Simulation summary

| compound | symmetry | method | result |
|---|---|---|---|
| La2MgRuO6 | R-3 | r2SCAN meta-GGA | 298 K rms displacement ⟨u_c²⟩^(1/2) of lanthanum atoms 0.083 angstrom; square root of the mean-square displacement (MSD) of La along an axis normal to c at 298 K 0.076 angstrom; 298 K rms displacement ⟨u_c²⟩^(1/2) of magnesium atoms 0.067 angstrom; square root of the mean-square displacement (MSD) of Mg along an axis normal to c at 298 K 0.069 angstrom; 298 K rms displacement ⟨u_c²⟩^(1/2) of ruthenium atoms 0.056 angstrom; square root of the mean-square displacement (MSD) of Ru along an axis normal to c at 298 K 0.056 angstrom |
| triclinic Al1 H1 Li1 O5 P1 | P1̄ | r2SCAN meta-GGA | rms vibrational amplitude of H in the a direction at 298 K 0.131 angstrom; root-mean-square displacement of hydrogen atoms along b at 298 K 0.157 angstrom; 298 K rms displacement ⟨u_c²⟩^(1/2) of hydrogen atoms 0.135 angstrom; rms vibrational amplitude of P in the a direction at 298 K 0.054 angstrom; root-mean-square displacement of phosphorus atoms along b at 298 K 0.055 angstrom; 298 K rms displacement ⟨u_c²⟩^(1/2) of phosphorus atoms 0.060 angstrom |
| monoclinic Ba1 F7 Ga1 Mn1 | C2/c | r2SCAN+U | rms vibrational amplitude of Ba in the a direction at 298 K 0.099 angstrom; root-mean-square displacement of barium atoms along b at 298 K 0.100 angstrom; 298 K rms displacement ⟨u_c²⟩^(1/2) of barium atoms 0.104 angstrom; rms vibrational amplitude of Mn in the a direction at 298 K 0.123 angstrom; root-mean-square displacement of manganese atoms along b at 298 K 0.096 angstrom; 298 K rms displacement ⟨u_c²⟩^(1/2) of manganese atoms 0.091 angstrom |
| tetragonal Ba2 Cu1 O6 Os1 | I4/mmm | r2SCAN meta-GGA | 298 K rms displacement ⟨u_c²⟩^(1/2) of oxygen atoms 0.103 angstrom; square root of the mean-square displacement (MSD) of O along an axis normal to c at 298 K 0.100 angstrom |
| monoclinic KClO₃ | - | r2SCAN meta-GGA | rms vibrational amplitude of K in the a direction at 298 K 0.146 angstrom; root-mean-square displacement of potassium atoms along b at 298 K 0.159 angstrom; 298 K rms displacement ⟨u_c²⟩^(1/2) of potassium atoms 0.169 angstrom; rms vibrational amplitude of Cl in the a direction at 298 K 0.142 angstrom; root-mean-square displacement of chlorine atoms along b at 298 K 0.157 angstrom; 298 K rms displacement ⟨u_c²⟩^(1/2) of chlorine atoms 0.146 angstrom |
| trigonal Ba1 Bi2 O6 | P3̄1m | r2SCAN meta-GGA | 298 K rms displacement ⟨u_c²⟩^(1/2) of barium atoms 0.086 angstrom; square root of the mean-square displacement (MSD) of Ba along an axis normal to c at 298 K 0.114 angstrom; 298 K rms displacement ⟨u_c²⟩^(1/2) of bismuth atoms 0.098 angstrom; square root of the mean-square displacement (MSD) of Bi along an axis normal to c at 298 K 0.077 angstrom; 298 K rms displacement ⟨u_c²⟩^(1/2) of oxygen atoms 0.114 angstrom; square root of the mean-square displacement (MSD) of O along an axis normal to c at 298 K 0.110 angstrom |
| orthorhombic In2 O8 Sn1 Te1 | Cmmm | r2SCAN meta-GGA | rms vibrational amplitude of Te in the a direction at 298 K 0.053 angstrom; root-mean-square displacement of tellurium atoms along b at 298 K 0.057 angstrom; 298 K rms displacement ⟨u_c²⟩^(1/2) of tellurium atoms 0.047 angstrom; rms vibrational amplitude of O in the a direction at 298 K 0.081 angstrom; root-mean-square displacement of oxygen atoms along b at 298 K 0.094 angstrom; 298 K rms displacement ⟨u_c²⟩^(1/2) of oxygen atoms 0.066 angstrom |
| rhombohedral Bi2 S4 Sr3 Te2 | R3̄m | r2SCAN+rVV10 | 298 K rms displacement ⟨u_c²⟩^(1/2) of sulfur atoms 0.103 angstrom; square root of the mean-square displacement (MSD) of S along an axis normal to c at 298 K 0.099 angstrom |
| tetragonal Al2 O7 Sm2 Sr1 | I4/mmm | r2SCAN meta-GGA | 298 K rms displacement ⟨u_c²⟩^(1/2) of strontium atoms 0.073 angstrom; square root of the mean-square displacement (MSD) of Sr along an axis normal to c at 298 K 0.068 angstrom; 298 K rms displacement ⟨u_c²⟩^(1/2) of samarium atoms 0.052 angstrom; square root of the mean-square displacement (MSD) of Sm along an axis normal to c at 298 K 0.066 angstrom; 298 K rms displacement ⟨u_c²⟩^(1/2) of aluminum atoms 0.070 angstrom; square root of the mean-square displacement (MSD) of Al along an axis normal to c at 298 K 0.053 angstrom |
| monoclinic Ca2 Ni1 O6 Te1 | P2₁/c | r2SCAN+U | rms vibrational amplitude of Ca in the a direction at 298 K 0.080 angstrom; root-mean-square displacement of calcium atoms along b at 298 K 0.078 angstrom; 298 K rms displacement ⟨u_c²⟩^(1/2) of calcium atoms 0.082 angstrom; rms vibrational amplitude of Ni in the a direction at 298 K 0.068 angstrom; root-mean-square displacement of nickel atoms along b at 298 K 0.067 angstrom; 298 K rms displacement ⟨u_c²⟩^(1/2) of nickel atoms 0.066 angstrom |
| triclinic Ca2 Mo3 O8 | P1̄ | r2SCAN+U | rms vibrational amplitude of Ca in the a direction at 298 K 0.086 angstrom; root-mean-square displacement of calcium atoms along b at 298 K 0.082 angstrom; 298 K rms displacement ⟨u_c²⟩^(1/2) of calcium atoms 0.080 angstrom; rms vibrational amplitude of Mo in the a direction at 298 K 0.068 angstrom; root-mean-square displacement of molybdenum atoms along b at 298 K 0.067 angstrom; 298 K rms displacement ⟨u_c²⟩^(1/2) of molybdenum atoms 0.070 angstrom |
| rhombohedral Li8 O6 Pt1 | R3̄ | r2SCAN meta-GGA | 298 K rms displacement ⟨u_c²⟩^(1/2) of lithium atoms 0.107 angstrom; square root of the mean-square displacement (MSD) of Li along an axis normal to c at 298 K 0.106 angstrom; 298 K rms displacement ⟨u_c²⟩^(1/2) of platinum atoms 0.054 angstrom; square root of the mean-square displacement (MSD) of Pt along an axis normal to c at 298 K 0.053 angstrom; 298 K rms displacement ⟨u_c²⟩^(1/2) of oxygen atoms 0.080 angstrom; square root of the mean-square displacement (MSD) of O along an axis normal to c at 298 K 0.077 angstrom |
| Ba5Zn2(BO3)4F2 | C2/c | r2SCAN meta-GGA | rms vibrational amplitude of F in the a direction at 298 K 0.136 angstrom; root-mean-square displacement of fluorine atoms along b at 298 K 0.111 angstrom; 298 K rms displacement ⟨u_c²⟩^(1/2) of fluorine atoms 0.103 angstrom |
| monoclinic Ba2 In1 O1 Sb1 | P2₁/m | r2SCAN+rVV10 | rms vibrational amplitude of Ba in the a direction at 298 K 0.120 angstrom; root-mean-square displacement of barium atoms along b at 298 K 0.104 angstrom; 298 K rms displacement ⟨u_c²⟩^(1/2) of barium atoms 0.116 angstrom; rms vibrational amplitude of In in the a direction at 298 K 0.113 angstrom; root-mean-square displacement of indium atoms along b at 298 K 0.113 angstrom; 298 K rms displacement ⟨u_c²⟩^(1/2) of indium atoms 0.116 angstrom |
| monoclinic Mg2 O8 Sn3 | C2/m | r2SCAN meta-GGA | rms vibrational amplitude of O in the a direction at 298 K 0.081 angstrom; root-mean-square displacement of oxygen atoms along b at 298 K 0.075 angstrom; 298 K rms displacement ⟨u_c²⟩^(1/2) of oxygen atoms 0.075 angstrom |
| hexagonal As4 Cs1 I1 O6 | P6/mmm | r2SCAN+rVV10 | 298 K rms displacement ⟨u_c²⟩^(1/2) of cesium atoms 0.136 angstrom; square root of the mean-square displacement (MSD) of Cs along an axis normal to c at 298 K 0.129 angstrom; 298 K rms displacement ⟨u_c²⟩^(1/2) of arsenic atoms 0.118 angstrom; square root of the mean-square displacement (MSD) of As along an axis normal to c at 298 K 0.084 angstrom; 298 K rms displacement ⟨u_c²⟩^(1/2) of oxygen atoms 0.133 angstrom; square root of the mean-square displacement (MSD) of O along an axis normal to c at 298 K 0.100 angstrom |